Simulation summary

compound, space group, system, theory, result
In8Ga3Bi2, C2/m, -, r2SCAN, energy above hull 88 meV/atom; cohesive energy 2.42 eV/atom; states at Fermi level 0.42 per eV per atom; unenhanced Sommerfeld coefficient 12.7 mJ/(mol K²); density 7.51 g/cm³; formation energy with spin-orbit coupling 0.061 eV/atom
TiW4B6, "Cmmm, #65", -, r2SCAN, energy above hull 10 meV/atom; cohesive energy 7.27 eV/atom; states at Fermi level 0.33 per eV per atom; unenhanced Sommerfeld coefficient 8.5 mJ/(mol K²); density 13.03 g/cm³; formation energy with spin-orbit coupling -0.553 eV/atom
Y3Rh2Ge3, "Cmcm, #63", -, r2SCAN, energy above hull 4 meV/atom; cohesive energy 5.39 eV/atom; states at Fermi level 0.41 per eV per atom; unenhanced Sommerfeld coefficient 7.76 mJ/(mol K²); density 7.16 g/cm³
VRh4Zn3, R-3m, -, r2SCAN, energy above hull 2 meV/atom; cohesive energy 4.37 eV/atom; states at Fermi level 0.40 per eV per atom; unenhanced Sommerfeld coefficient 7.60 mJ/(mol K²); density 10.27 g/cm³
La6MgTe8, "Fm-3m, #225", -, r²SCAN+rVV10, energy above hull 30 meV/atom; cohesive energy 4.87 eV/atom; states at Fermi level 0.34 per eV per atom; unenhanced Sommerfeld coefficient 12.2 mJ/(mol K²); density 5.89 g/cm³; formation energy with spin-orbit coupling -1.711 eV/atom
ordered Ta0.5Nb0.5Mo3, "Amm2, #38", -, r2SCAN, energy above hull 27 meV/atom; cohesive energy 6.11 eV/atom; states at Fermi level 0.41 per eV per atom; unenhanced Sommerfeld coefficient 3.92 mJ/(mol K²); density 10.93 g/cm³; formation energy with spin-orbit coupling -0.090 eV/atom
V3MnFe2, "P-3m1, #164", "double counting: fixed, bands: pbesol, kelvin: 600", PBEsol+DMFT at 600 K with a fixed double counting, "magnetic ions' share of the states at the poorer edge of the gap by DMFT, taken as 0 if there is no gap or a wide band sets it 0.00 %; electronic heat capacity coefficient by DMFT 76.2 mJ/(mol K²)"
Zr2Ru5InSi2, "P4/mbm, #127", -, r2SCAN, energy above hull 0.0 meV/atom; cohesive energy 6.14 eV/atom; states at Fermi level 0.38 per eV per atom; unenhanced Sommerfeld coefficient 8.9 mJ/(mol K²); density 9.12 g/cm³
La3NiSn3Ge2, "P-62m, #189", -, r2SCAN, energy above hull 122 meV/atom; cohesive energy 4.48 eV/atom; states at Fermi level 0.54 per eV per atom; unenhanced Sommerfeld coefficient 11.52 mJ/(mol K²); density 7.26 g/cm³; formation energy with spin-orbit coupling -0.703 eV/atom
LaRhNiSnSb, "P4/nmm, #129", "(100) surface plane, 6.6 Å film", PBEsol+DMFT, electronic heat capacity coefficient γ 9.680 mJ/(mol K²)
NbCoIrGa, "I-4m2, #119", -, r2SCAN, energy above hull 80 meV/atom; cohesive energy 5.69 eV/atom; states at Fermi level 0.24 per eV per atom; unenhanced Sommerfeld coefficient 2.32 mJ/(mol K²); density 12.29 g/cm³; formation energy with spin-orbit coupling -0.407 eV/atom
YAu2Zn2Ga, P-3m1, -, r2SCAN, energy above hull 82 meV/atom; cohesive energy 3.27 eV/atom; states at Fermi level 0.34 per eV per atom; unenhanced Sommerfeld coefficient 4.80 mJ/(mol K²); density 10.32 g/cm³; formation energy with spin-orbit coupling -0.497 eV/atom